Crystal	Symmetry	Functional	Undoped conductivity over relaxation time (a, 900 K) [×10¹⁸ per Ω m s]	Undoped conductivity over relaxation time (c, 900 K) [×10¹⁸ per Ω m s]
CdSe	P63mc	HSE06+SOC	0.00071	0.00074